DFT results

With DFT (r2SCAN), we obtain for Cr3B4 in Immm a volume-specific absorption cross-section σ_abs/V of a small sphere in H₂O (400–700 nm) of 15 μm²/μm³ and a volume-specific absorption cross-section σ_abs/V of a small sphere in H₂O (700–1350 nm) of 4.4 μm²/μm³.
With DFT (r2SCAN), we obtain for KBaSb in No. 194 an elastic stiffness c13 of 8.12 GPa, an elastic stiffness c33 of 32.05 GPa, an elastic stiffness c44 of 15.47 GPa, a Poisson's ratio (Voigt–Reuss–Hill average) of 0.259, a vL (polycrystal) of 3.118 km/s and a transverse acoustic velocity vT in polycrystalline form of 1.778 km/s.
Calculations on BaBi2 in No. 11 with r²SCAN+rVV10 yield a total solar absorptance of an opaque surface of 52 %, a visible transmittance T_vis at a film thickness of 10 nm of 23 %, a spectral width of the indefinite-permittivity range of 0.00 eV and a mean imaginary part of the interband dielectric function from 800 to 2500 nm of 17.
Calculations on La4GePTe2 in No. 65 with PET-MAD-S 1.6 (machine-learned potential) yield a G_VRH of 27.79 GPa, an E_Hill of 70.87 GPa, a Poisson's ratio (Voigt–Reuss–Hill average) of 0.275, a vL (polycrystal) of 3.881 km/s, a transverse acoustic velocity vT in polycrystalline form of 2.163 km/s and a Debye temperature derived from elastic moduli of 226.0 K.
With r²SCAN+rVV10, we obtain for lautite (CuAsS) (remark: only rough, in a semimetal) an Ep,mid/Ep,max of the three principal plasma energies of 0.55.
Calculations on YScNiCu in No. 216 with DFT (r2SCAN) yield a volume-specific absorption cross-section σ_abs/V of a small sphere in H₂O (400–700 nm) of 26 μm²/μm³ and a volume-specific absorption cross-section σ_abs/V of a small sphere in H₂O (700–1350 nm) of 10 μm²/μm³.
With DFT (r2SCAN), we obtain for ScHf7Au8In8 in No. 216 a shear modulus of 48 GPa and a Young's modulus E of 127 GPa.
Calculations on BaAuGe in P213 with DFT (r2SCAN) yield a minimum gold–germanium bond distance d_min of 2.53 Å and a minimum barium–germanium bond distance d_min of 3.38 Å.